Compound & Space group & Theory & Result \\
\hline
Pb6S3SeTe2 & No. 12 & r2SCAN meta-GGA & lowest optical phonon frequency at Γ (imaginary shown as negative) -33.52 cm-1 \\
Pd6Ga2B & Fm-3m & r2SCAN meta-GGA & bulk modulus K 171 GPa \\
calcium copper rhodium oxide Ca5Cu2Rh2O12 & No. 1 & HSE06 hybrid DFT & calculated band-gap energy 1.27 eV \\
AlN & F-43m & r2SCAN+rVV10 & magnetic moment per atom 0.00 μ_B/atom \\